First-principles data

Formula  Symmetry  System  Theory  Remark  Result
LiSr2Tl3  #8  -  r²SCAN  -  V/N 30.1 Å³/atom
La2O2Ta2TiZn  #115  -  SevenNet-l3i5 (machine-learned potential)  -  V/N 22.5 Å³/atom
F11Fe10O9  #6  -  HSE  -  largest unsigned sphere-projected magnetic moment among iron sites 3.95 μB; largest unsigned sphere-projected magnetic moment among oxygen sites 0.33 μB
Na4TbY3S8  R-3m  -  r2SCAN shifted to the HSE06 gap  -  long-wavelength index of refraction 2.21; high-frequency dielectric constant 4.87; real refractive index (589 nm) 2.31; Δn (long-wavelength limit) 0.107; Δn(589 nm) 0.132; constringence 16
LaCoSi3  I4mm  (100) surface, ending in LaCoSi3 over LaCoSi3  r²SCAN  -  workfunction 3.85 eV
Bi3NbO7  #2  holes  r2SCAN + SOC  -  thermoelectric power (TEP) at room temperature with doping of 1e+18 per cubic centimetre 561 μV/K; thermoelectric power (TEP) at room temperature with doping of 1e+19 per cubic centimetre 367 μV/K; thermoelectric power (TEP) at room temperature with doping of 1e+20 per cubic centimetre 200 μV/K; thermoelectric power (TEP) at room temperature with doping of 1e+21 per cubic centimetre 75 μV/K
Sb8Sn3  #166  -  r2SCAN+rVV10  metallic, and in good metals electrons carry most of the heat  bulk/shear modulus ratio 1.50; longitudinal wave velocity 3.41 km s⁻¹; sound velocity v_T (shear mode) 2.02 km s⁻¹; v_m 2.24 km s⁻¹; Debye characteristic temperature 216 K; κ_L,min 0.43 W m⁻¹ K⁻¹
V0.5Ti0.5B2  P6/mmm  random alloy  r²SCAN  -  formation energy from the elements -0.94 eV per atom